{"compound": "yttrium gold aluminum silicide Y2Au4AlSi3", "space_group": "P-4m2, No. 115", "method": "r²SCAN", "unscreened intraband plasma energy [eV]": 4.02, "minimum Drude plasma frequency over polarization directions [eV]": 3.00, "ħω of the lowest plasmon [eV]": 14.99, "solar absorptivity of the opaque material [%]": 47, "T_lum (film thickness 10 nm) [%]": 23, "hyperbolic spectral bandwidth Δ(ħω) [eV]": 0.00}
{"compound": "palladium platinum copper antimonide Pd2Pt7CuSb2", "space_group": "Cmmm, No. 65", "method": "r²SCAN", "unscreened intraband plasma energy [eV]": 3.32, "minimum Drude plasma frequency over polarization directions [eV]": 3.13, "−ε_1/ε_2 at 633 nm": 0.24, "solar absorptivity of the opaque material [%]": 33, "T_lum (film thickness 10 nm) [%]": 17, "hyperbolic spectral bandwidth Δ(ħω) [eV]": 0.00}